Formula & Space group & Method & Remark & Total spin moment [μB/formula unit] \\
\hline
Ni$_{2}$CoFe & Pmm2 & GGA-PBEsol & another spin order may be lower & 5.45 \\